Formula, Symmetry, Method, Electron effective mass m* (in-plane) [m₀], m*_DOS (electrons) [m₀], Effective DOS Nc (T = 300 K) [per cm³], Splitting between the lowest CB and the next like-spin CB [eV], Energy offset to the CBM of the other spin channel [eV], Hole mass [m₀]
triclinic PaBr3, "P-1, No. 2", r2SCAN+rVV10, 2.9, 1.6, 4.9e+19, 0.14, 0.58, 4.1